When CoFeCrO4 (space group Imma, No. 74) is calculated with r²SCAN+U, the electron density of states mass is 6.6 m_e, the effective density of conduction states at 300 K is 4.2e+20 per cm³, the distance to the next conduction band of its spin is 0.03 eV, the distance to the conduction bottom of the other spin is 0.57 eV, the hole mass is 2.6 m_e and the hole density of states mass is 4.8 m_e.